Simulation summary

La3CoBi [I4/mcm]; r2SCAN+rVV10; unscreened plasma frequency: 2.52 eV; rms band velocity at the Fermi level: 3.67 ×10⁵ m/s; electrical resistivity times electron MFP: 31.5 ×10⁻¹⁶ Ω m²; lowest plasma frequency ωp: 2.45 eV; largest intraband plasma frequency: 2.64 eV; ρλ along the most favorable axis: 27.9 ×10⁻¹⁶ Ω m²
tetragonal Ca2GaSn4 [I4/mmm, No. 139]; r2SCAN meta-GGA; unscreened plasma frequency: 5.35 eV; rms band velocity at the Fermi level: 7.27 ×10⁵ m/s; electrical resistivity times electron MFP: 14.0 ×10⁻¹⁶ Ω m²; lowest plasma frequency ωp: 3.45 eV; largest intraband plasma frequency: 6.08 eV; ρλ along the most favorable axis: 11.7 ×10⁻¹⁶ Ω m²
La2NiAu [Pmn21]; r2SCAN meta-GGA; unscreened plasma frequency: 3.23 eV; rms band velocity at the Fermi level: 3.41 ×10⁵ m/s; electrical resistivity times electron MFP: 17.7 ×10⁻¹⁶ Ω m²; lowest plasma frequency ωp: 2.84 eV; largest intraband plasma frequency: 3.64 eV; ρλ along the most favorable axis: 14.3 ×10⁻¹⁶ Ω m²
tetragonal Rh8Zn [I4/mmm, No. 139]; r2SCAN meta-GGA; unscreened plasma frequency: 4.81 eV; rms band velocity at the Fermi level: 3.15 ×10⁵ m/s; electrical resistivity times electron MFP: 7.52 ×10⁻¹⁶ Ω m²; lowest plasma frequency ωp: 4.73 eV; largest intraband plasma frequency: 4.97 eV; ρλ along the most favorable axis: 6.91 ×10⁻¹⁶ Ω m²
orthorhombic Mg3IrBi [Pmma, No. 51]; r2SCAN meta-GGA; unscreened plasma frequency: 5.14 eV; rms band velocity at the Fermi level: 8.86 ×10⁵ m/s; electrical resistivity times electron MFP: 17.7 ×10⁻¹⁶ Ω m²; lowest plasma frequency ωp: 4.02 eV; largest intraband plasma frequency: 6.51 eV; ρλ along the most favorable axis: 12.7 ×10⁻¹⁶ Ω m²
triclinic Fe2Rh4Pt3 [P-1, No. 2]; r2SCAN meta-GGA; unscreened plasma frequency: 3.18 eV; rms band velocity at the Fermi level: 2.21 ×10⁵ m/s; electrical resistivity times electron MFP: 12.0 ×10⁻¹⁶ Ω m²; lowest plasma frequency ωp: 2.88 eV; largest intraband plasma frequency: 3.57 eV; ρλ along the most favorable axis: 10.1 ×10⁻¹⁶ Ω m²
Heusler Co2MnSb [Fm-3m]; r2SCAN meta-GGA; unscreened plasma frequency: 5.22 eV; rms band velocity at the Fermi level: 8.43 ×10⁵ m/s; electrical resistivity times electron MFP: 15.3 ×10⁻¹⁶ Ω m²; degree of transport spin polarisation: 100 %
CuAu4Al2 [R-3m]; r2SCAN meta-GGA; unscreened plasma frequency: 6.89 eV; rms band velocity at the Fermi level: 11.4 ×10⁵ m/s; electrical resistivity times electron MFP: 12.4 ×10⁻¹⁶ Ω m²; lowest plasma frequency ωp: 5.07 eV; largest intraband plasma frequency: 7.63 eV; ρλ along the most favorable axis: 10.4 ×10⁻¹⁶ Ω m²
orthorhombic Ti2Ni5Rh [Pbam, No. 55]; r2SCAN meta-GGA; unscreened plasma frequency: 2.97 eV; rms band velocity at the Fermi level: 2.86 ×10⁵ m/s; electrical resistivity times electron MFP: 21.6 ×10⁻¹⁶ Ω m²; lowest plasma frequency ωp: 2.84 eV; largest intraband plasma frequency: 3.18 eV; ρλ along the most favorable axis: 18.5 ×10⁻¹⁶ Ω m²
TiPtZn [Cmcm]; r2SCAN meta-GGA; unscreened plasma frequency: 3.26 eV; rms band velocity at the Fermi level: 3.72 ×10⁵ m/s; electrical resistivity times electron MFP: 19.1 ×10⁻¹⁶ Ω m²; lowest plasma frequency ωp: 3.04 eV; largest intraband plasma frequency: 3.44 eV; ρλ along the most favorable axis: 16.5 ×10⁻¹⁶ Ω m²
tetragonal Sc2CuAg [P4/mmm, No. 123]; r2SCAN meta-GGA; unscreened plasma frequency: 5.27 eV; rms band velocity at the Fermi level: 5.44 ×10⁵ m/s; electrical resistivity times electron MFP: 10.1 ×10⁻¹⁶ Ω m²; lowest plasma frequency ωp: 5.26 eV; largest intraband plasma frequency: 5.29 eV; ρλ along the most favorable axis: 9.57 ×10⁻¹⁶ Ω m²
rhombohedral Ca2Zn16Al [R3m, No. 160]; r2SCAN meta-GGA; unscreened plasma frequency: 4.30 eV; rms band velocity at the Fermi level: 6.89 ×10⁵ m/s; electrical resistivity times electron MFP: 19.6 ×10⁻¹⁶ Ω m²; lowest plasma frequency ωp: 3.80 eV; largest intraband plasma frequency: 4.53 eV; ρλ along the most favorable axis: 18.2 ×10⁻¹⁶ Ω m²
rhombohedral AuBi2Te [R-3m, No. 166]; r2SCAN+rVV10; unscreened plasma frequency: 8.50 eV; rms band velocity at the Fermi level: 12.1 ×10⁵ m/s; electrical resistivity times electron MFP: 8.64 ×10⁻¹⁶ Ω m²; lowest plasma frequency ωp: 8.02 eV; largest intraband plasma frequency: 9.38 eV; ρλ along the most favorable axis: 7.10 ×10⁻¹⁶ Ω m²
tetragonal BaNiPdSn2 [I-4m2, No. 119]; r2SCAN meta-GGA; unscreened plasma frequency: 4.40 eV; rms band velocity at the Fermi level: 5.10 ×10⁵ m/s; electrical resistivity times electron MFP: 14.0 ×10⁻¹⁶ Ω m²; lowest plasma frequency ωp: 3.98 eV; largest intraband plasma frequency: 4.60 eV; ρλ along the most favorable axis: 11.9 ×10⁻¹⁶ Ω m²
orthorhombic MgZnGa14 [Cmmm, No. 65]; r2SCAN meta-GGA; unscreened plasma frequency: 8.99 eV; rms band velocity at the Fermi level: 12.6 ×10⁵ m/s; electrical resistivity times electron MFP: 8.23 ×10⁻¹⁶ Ω m²; lowest plasma frequency ωp: 8.42 eV; largest intraband plasma frequency: 9.46 eV; ρλ along the most favorable axis: 7.48 ×10⁻¹⁶ Ω m²
tetragonal CaYMgAl [P4mm, No. 99]; r2SCAN meta-GGA; unscreened plasma frequency: 3.19 eV; rms band velocity at the Fermi level: 3.95 ×10⁵ m/s; electrical resistivity times electron MFP: 21.2 ×10⁻¹⁶ Ω m²
TaPd6Au [P4/mmm]; r2SCAN meta-GGA; unscreened plasma frequency: 4.56 eV; rms band velocity at the Fermi level: 5.33 ×10⁵ m/s; electrical resistivity times electron MFP: 14.2 ×10⁻¹⁶ Ω m²; lowest plasma frequency ωp: 3.56 eV; largest intraband plasma frequency: 4.99 eV; ρλ along the most favorable axis: 12.3 ×10⁻¹⁶ Ω m²
Ta4Ir [I4/m]; r2SCAN meta-GGA; unscreened plasma frequency: 4.88 eV; rms band velocity at the Fermi level: 5.30 ×10⁵ m/s; electrical resistivity times electron MFP: 12.3 ×10⁻¹⁶ Ω m²; lowest plasma frequency ωp: 4.80 eV; largest intraband plasma frequency: 5.04 eV; ρλ along the most favorable axis: 11.7 ×10⁻¹⁶ Ω m²
tetragonal Ti2NbSi2 [P4/mbm, No. 127]; r2SCAN meta-GGA; unscreened plasma frequency: 3.43 eV; rms band velocity at the Fermi level: 3.92 ×10⁵ m/s; electrical resistivity times electron MFP: 17.4 ×10⁻¹⁶ Ω m²; lowest plasma frequency ωp: 3.20 eV; largest intraband plasma frequency: 3.84 eV; ρλ along the most favorable axis: 13.3 ×10⁻¹⁶ Ω m²
Nb2VB6 [P6/mmm]; r2SCAN meta-GGA; unscreened plasma frequency: 5.20 eV; rms band velocity at the Fermi level: 5.66 ×10⁵ m/s; electrical resistivity times electron MFP: 10.9 ×10⁻¹⁶ Ω m²; lowest plasma frequency ωp: 5.15 eV; largest intraband plasma frequency: 5.30 eV; ρλ along the most favorable axis: 10.6 ×10⁻¹⁶ Ω m²
rock-salt HoAs; r2SCAN meta-GGA; unscreened plasma frequency: 2.04 eV; rms band velocity at the Fermi level: 6.83 ×10⁵ m/s; electrical resistivity times electron MFP: 82.5 ×10⁻¹⁶ Ω m²
ScZr2Fe [Imm2]; r2SCAN meta-GGA; unscreened plasma frequency: 3.32 eV; rms band velocity at the Fermi level: 3.51 ×10⁵ m/s; electrical resistivity times electron MFP: 17.0 ×10⁻¹⁶ Ω m²; lowest plasma frequency ωp: 2.49 eV; largest intraband plasma frequency: 3.90 eV; ρλ along the most favorable axis: 13.7 ×10⁻¹⁶ Ω m²
orthorhombic IrZn6 [Cmmm, No. 65]; r2SCAN meta-GGA; unscreened plasma frequency: 5.27 eV; rms band velocity at the Fermi level: 7.33 ×10⁵ m/s; electrical resistivity times electron MFP: 14.0 ×10⁻¹⁶ Ω m²; lowest plasma frequency ωp: 4.32 eV; largest intraband plasma frequency: 6.05 eV; ρλ along the most favorable axis: 11.4 ×10⁻¹⁶ Ω m²
MnPt5Zn2 [I4/mmm]; r2SCAN meta-GGA; unscreened plasma frequency: 3.98 eV; rms band velocity at the Fermi level: 3.78 ×10⁵ m/s; electrical resistivity times electron MFP: 14.3 ×10⁻¹⁶ Ω m²; lowest plasma frequency ωp: 3.25 eV; largest intraband plasma frequency: 4.30 eV; ρλ along the most favorable axis: 12.0 ×10⁻¹⁶ Ω m²